1. Ge2H3I3 in P1: rev-vdW-DF2 density 4.27 g/cm³, signed distance to the hull of all other phases (positive above) 109 meV per atom